First-principles data

Q: What does r2SCAN with spin–orbit coupling give for negative charge carriers (e⁻) in Ba2SrSc2O6 (space group I4/mmm)?
A: The Seebeck coefficient at 600 K and a carrier concentration of 1e+18 cm⁻³ is -625 uV/K, the Seebeck coefficient at 600 K and a carrier concentration of 1e+19 cm⁻³ is -427 uV/K, the Seebeck coefficient at 600 K and a carrier concentration of 1e+20 cm⁻³ is -229 uV/K and the Seebeck coefficient at 600 K and a carrier concentration of 1e+21 cm⁻³ is -54 uV/K.

Q: What does r2SCAN+D3(BJ) give for Hf4SnS7Se3 (space group P3m1) (+2.4% uniaxial strain along [11-20])?
A: The mean atomic volume is 23.6 Å^3/atom.

Q: What does vdW-DF3-opt2 give for NbAs (space group I41md)?
A: The min. optical phonon freq. at Γ (imag. as negative) is 147.1 cm^-1.

Q: What does r²SCAN give for Ag3Cl2F (space group Cmc21)?
A: The distance to the convex hull is 13 meV atom⁻¹, the crystal binding energy relative to isolated atoms is 2.82 eV/atom and the crystallographic density Dx is 5.83 g cm⁻³.

Task: estimate the r2SCAN shifted to the HSE06 gap result for Rb2ZrSi2O7 (space group P21/m).
Answer: refractive index extrapolated to infinite wavelength 1.69, high-frequency relative permittivity 2.87, index of refraction n for 589 nm light 1.71, double refraction at long wavelengths 0.041, birefringence value (Δn) at λ = 589 nm 0.044 and Abbe no. 54

Task: estimate the r²SCAN result for Y2NiAuAl4 (space group Amm2).
Answer: ωp 3.56 eV, rms band velocity at the Fermi level 6.48 ×10⁵ m/s, λ × ρ0 25.6 ×10⁻¹⁶ Ω m², min. plasma freq. 2.61 eV, largest principal plasma frequency 4.19 eV and product of resistivity and electron mean free path along the most favourable axis 18.5 ×10⁻¹⁶ Ω m²

Task: estimate the r2SCAN+rVV10 shifted to the HSE06 gap result for Na4HgP2 (space group R-3m).
Answer: refractive index extrapolated to infinite wavelength 2.44, high-frequency relative permittivity 5.94, index of refraction n for 589 nm light 2.87, double refraction at long wavelengths 0.810, birefringence value (Δn) at λ = 589 nm 1.273 and direct absorption onset at α = 1 μm⁻¹ 2.06 eV

Task: estimate the r2SCAN+U result for Ni6OF11 (space group Amm2).
Answer: distance to the convex hull 37 meV atom⁻¹ and crystallographic density Dx 4.80 g cm⁻³

Q: What does r²SCAN give for SrMgAsF (space group P4/nmm)?
A: The position of the strongest infrared absorption band is 222 cm^-1, the intensity of the strongest IR band is 401 km/mol, the sum of infrared (IR) band intensities is 1248 km/mol and the wavenumber of the highest-lying longitudinal polar phonon is 351 cm^-1.

Q: What does r²SCAN give for Ba4Ag3 (space group R-3m)?
A: The orbital-resolved DOS at EF for Ba 5d (eV⁻¹ per Ba atom) is 1.08 and the orbital-resolved DOS at EF for Ag 4d (eV⁻¹ per Ag atom) is 0.028.

Task: estimate the r²SCAN result for CoGa3 (space group P42/mnm).
Answer: percent change in lattice parameter a per 1% change in volume 0.27 and axial strain εc (%) at a volume strain of 1% 0.45

Q: What does r2SCAN+rVV10 give for C3H7FeN2O2S (space group P-1)?
A: The electron density-of-states effective mass is 22 m_0, the effective density of states in the conduction band at 300 K is 2.5e+21 cm⁻³, the ΔE to next CB (same spin) is 0.30 eV, the mh* is 4.8 m_0, the mdh* is 6.9 m_0 and the Nv at 300 K is 4.5e+20 cm⁻³.

Q: What does r²SCAN give for YSb5O12 (space group R-3m)?
A: The energy separation between the two highest valence bands is 0.05 eV.

Task: estimate the r²SCAN result for ZrPt5Cu2 (space group I4/mmm).
Answer: calculated bandgap 0.00 eV

Q: What does PET-OMat-S (machine-learned potential) give for Pd3MgO6 (space group Cmmm)?
A: The min. optical phonon freq. at Γ (imag. as negative) is 143.9 cm^-1, the isotropic average of the lattice thermal conductivity tensor at 300 K is 23.39 W/(m K) and the Tr(κL)/3 at 300 K with zero isotopic mass variance is 24.23 W/(m K).

Q: What does r2SCAN with HSE06 band edges give for a Cl dopant on an O site in orthorhombic WO3 (space group Pbcn) (8d (0.22, 0.49, 0.01), at the defect's most favourable chemical potentials) (remark: further charges may be stable)?
A: The defect formation energy of the +1 charge state for EF at the valence band edge is -1.72 eV.